DFT results

HSE06 gives TaW₃ (Immm) (+2% biaxial strain parallel to (001), zero out-of-plane strain) a lowest optical phonon at the zone centre (negative if imaginary) of 150.7 cm⁻¹. r2SCAN gives Ba₂Sr₂P₂O (I4/mmm) (+2% biaxial strain parallel to (001), zero out-of-plane strain) a lowest optical phonon at the zone centre (negative if imaginary) of 46.34 cm⁻¹. WC gives Si₂CSn (Fmm2) a lowest optical phonon at the zone centre (negative if imaginary) of 134.0 cm⁻¹. SevenNet-0 (machine-learned potential) predicts that Cd4Hg2Se2TeS3 (C2) has a lowest optical phonon at the zone centre (negative if imaginary) of 14.50 cm⁻¹. HSE12s predicts that AlNbO₄ (I4₁md) (shear strain of +1.5% between the [001] and [100] directions) has a lowest optical phonon at the zone centre (negative if imaginary) of 96.56 cm⁻¹. SevenNet-l3i5 (machine-learned potential) gives KZn₂BO₃Cl₂ (R32) ((0001) biaxial strain, ε = +0.75%) a lowest optical phonon at the zone centre (negative if imaginary) of 41.38 cm⁻¹. GFN1-xTB (tight binding) gives Cu₇Si (Fm3̄m) (uniaxial [110] strain of +1%) a lowest optical phonon at the zone centre (negative if imaginary) of 33.16 cm⁻¹. r2SCAN predicts that CaGeO₃ perovskite (Pnma) (uniaxial [001] strain of +1%) has a lowest optical phonon at the zone centre (negative if imaginary) of 147.5 cm⁻¹, a mean electronic relative permittivity of 4.091 and a long-wavelength refractive index (mean over directions) of 2.023. MACE-MPA-0 (machine-learned potential) predicts that HfZrSn (P4/nmm) has a lowest optical phonon at the zone centre (negative if imaginary) of 62.19 cm⁻¹. PBEsol predicts that In₂Ga₄As₃Sb₃ (P3m1) has a lowest optical phonon at the zone centre (negative if imaginary) of 27.08 cm⁻¹, a mean lattice thermal conductivity at 300 K of 13.23 W/(m K), a lattice thermal conductivity across the c axis at 300 K of 14.70 W/(m K) and a mean lattice thermal conductivity at 300 K with a single isotope of each element of 13.36 W/(m K). r2SCAN gives Ag₅Au (Pmmm) a lowest optical phonon at the zone centre (negative if imaginary) of 43.00 cm⁻¹. MACE-MPA-0 (machine-learned potential) predicts that Nb₄CN₃ (Pm) has a lowest optical phonon at the zone centre (negative if imaginary) of 114.8 cm⁻¹. CHGNet 0.3.0 (machine-learned potential) predicts that Ru2Co2Ni (P2/m) (-3% biaxial strain in the (001) plane, other dimensions held) has a lowest optical phonon at the zone centre (negative if imaginary) of 51.87 cm⁻¹. HISS gives CaPtSiGe2 (I4mm) (+2.4% biaxial strain in the (110) plane) a lowest optical phonon at the zone centre (negative if imaginary) of 100.7 cm⁻¹. r2SCAN predicts that Ga₃BP₃Sb (Amm2) has a lowest optical phonon at the zone centre (negative if imaginary) of 80.91 cm⁻¹. r2SCAN gives Nb₄Mo (I4/m) (+1% biaxial strain parallel to (001), zero out-of-plane strain) a lowest optical phonon at the zone centre (negative if imaginary) of 157.9 cm⁻¹. HSE06 predicts that ordered Cd₀.₅Hg₀.₅S (P4̄m2) (at 2 gigapascals) has a lowest optical phonon at the zone centre (negative if imaginary) of 25.37 cm⁻¹. r2SCAN gives HfRhIrSn (F-43m) a lowest optical phonon at the zone centre (negative if imaginary) of 56.00 cm⁻¹. PBEsol gives Zr₂GeN (P6₃/mmc) a lowest optical phonon at the zone centre (negative if imaginary) of 82.75 cm⁻¹, a resistivity from phonons at 300 K (in the basal plane) of 15.79 μΩ cm, a resistivity from phonons at 300 K (along c) of 35.68 μΩ cm, an electron-phonon coupling constant λ of 0.527 and an electrons' mean free path at 300 K of 5.931 nm. r2SCAN gives GdScO2 (R-3m) a lowest optical phonon at the zone centre (negative if imaginary) of 80.91 cm⁻¹. HISS predicts that TiRh₂ (Cmmm) has a lowest optical phonon at the zone centre (negative if imaginary) of 95.35 cm⁻¹. PBEsol predicts that LiCd₂GaS₄ (I4̄2m) (lattice fixed to that of LiZn₂GaS₄) has a lowest optical phonon at the zone centre (negative if imaginary) of 48.00 cm⁻¹, a mean electronic relative permittivity of 5.718, a long-wavelength refractive index (mean over directions) of 2.391 and a birefringence (extraordinary less ordinary index) of 0.037. HSE06 predicts that In3SbSe2 (Immm) (at 0.5 GPa) has a lowest optical phonon at the zone centre (negative if imaginary) of 23.11 cm⁻¹. rVV10 gives Sc₂CF₂ (R3̄m) a lowest optical phonon at the zone centre (negative if imaginary) of 166.1 cm⁻¹. PBEsol predicts that NbW₅ (P3̄m1) has a lowest optical phonon at the zone centre (negative if imaginary) of 152.3 cm⁻¹, a resistivity from phonons at 300 K (in the basal plane) of 3.924 μΩ cm, a resistivity from phonons at 300 K (along c) of 4.015 μΩ cm, an electron-phonon coupling constant λ of 0.210 and an electrons' mean free path at 300 K of 23.67 nm. MACE-MPA-0 (machine-learned potential) gives Lu₂FeZnO₆ (R3̄) a lowest optical phonon at the zone centre (negative if imaginary) of 116.7 cm⁻¹. PBEsol gives ordered Hg₀.₄Zn₀.₆S₀.₄Te₀.₆ (R3m) (shear strain of +1.5% between the [11̄00] and [112̄0] directions) a lowest optical phonon at the zone centre (negative if imaginary) of 17.30 cm⁻¹. PET-OMAD-S (machine-learned potential) gives In₂GaBAs₄ (Pmm2) a lowest optical phonon at the zone centre (negative if imaginary) of 53.44 cm⁻¹, a mean lattice thermal conductivity at 300 K of 11.80 W/(m K) and a mean lattice thermal conductivity at 300 K with a single isotope of each element of 11.89 W/(m K). PBEsol gives Ca₂SnF₈ (C2/m) (lattice fixed to that of Sr₂SnF₈) a lowest optical phonon at the zone centre (negative if imaginary) of 79.53 cm⁻¹. PET-MAD-S 1.6 (machine-learned potential) predicts that FrCu₃S₂ (P3̄m1) (remark: doubtful: it relaxed to a cell whose proportions differ from the given one's by over 8%) has a lowest optical phonon at the zone centre (negative if imaginary) of 45.73 cm⁻¹. LDA gives BaCu₂ (P6/mmm) a lowest optical phonon at the zone centre (negative if imaginary) of 115.2 cm⁻¹. PET-OMAD-S (machine-learned potential) gives ordered Al₀.₇₅Ga₀.₂₅P₀.₂₅As₀.₂₅Sb₀.₅ (Amm2) a lowest optical phonon at the zone centre (negative if imaginary) of 53.16 cm⁻¹.